r²SCAN run on SnZr2 [Pnma, #62] finished: magnetic moment = 0.00 μB per formula unit
r²SCAN run on Ga3Mn2Th [P6/mmm, #191] finished: magnetic moment = 6.58 μB per formula unit
r²SCAN run on Ni3(AsO4)2 [Cmce] (remark: the magnetic order is undecided) finished: magnetic moment = 2.00 μB per formula unit
optPBE-vdW run on Ni4Pt5Co4 [I4/m, #87] finished: magnetic moment = 11.37 μB per formula unit
PBE run on In4Ni2Sc5 [Pbam, #55] finished: magnetic moment = 0.03 μB per formula unit
r²SCAN run on Ga3LaO3 [Pmma, #51] finished: magnetic moment = 0.00 μB per formula unit
r²SCAN run on gamma-triphosphorus pentanitride finished: magnetic moment = 0.00 μB per formula unit
PBE run on NbO-type molybdenum mononitride finished: magnetic moment = 0.00 μB per formula unit
r2SCAN+rVV10 run on Ir4Co4RhTi3 [P2/m, #10] (remark: another spin order may be lower) finished: magnetic moment = 7.00 μB per formula unit
HSE06 run on HgThAsP [P3m1, #156] finished: magnetic moment = 0.00 μB per formula unit
r²SCAN run on hexagonal potassium hexafluorosilicate [P63mc, #186] finished: magnetic moment = 0.00 μB per formula unit
PBE+U run on Mn4SrO7 [C2/c, #15] (remark: another spin order may be lower) finished: magnetic moment = 16.00 μB per formula unit
r²SCAN run on BeLiSbF6 [P21, #4] finished: magnetic moment = 0.00 μB per formula unit
r2SCAN+rVV10 run on Sn2Mg4Th3As8 [R-3m, #166] finished: magnetic moment = 0.00 μB per formula unit
r²SCAN run on Y3Ge7 [Cmmm, #65] finished: magnetic moment = 0.00 μB per formula unit
r2SCAN+rVV10 run on Cs2ZnZrSe4 [Fddd] finished: magnetic moment = 0.00 μB per formula unit
r²SCAN run on GaBeNS [R3m, #160] finished: magnetic moment = 0.00 μB per formula unit
r2SCAN+U run on VCu7Lu24O48 [P1, #1] (remark: the magnetic order is undecided) finished: magnetic moment = 2.00 μB per formula unit
PBE0 run on AuMg4Ca7O12 [Cm, #8] finished: magnetic moment = 0.00 μB per formula unit
r²SCAN run on Zn2NiMnHfGe4 [Pmm2, #25] (remark: the magnetic order is undecided) finished: magnetic moment = 3.11 μB per formula unit
HSE06 run on Pu2SOCl2 [P-4m2, #115] (remark: another spin order may be lower) finished: magnetic moment = 10.00 μB per formula unit
LDA run on MoCrN2 [P-6m2, #187] (remark: not the ground state) finished: magnetic moment = 0.83 μB per formula unit
r²SCAN run on B33 ZrNi [Cmcm] finished: magnetic moment = 0.00 μB per formula unit
r2SCAN+rVV10 run on HgSrTe2 [R3m, #160] finished: magnetic moment = 0.00 μB per formula unit